Q: What does r2SCAN give for RbKNaTiOF$_{5}$ in Imm2?
A: The average distance between Rb and its 12 nearest neighbours is 2.972 angstrom.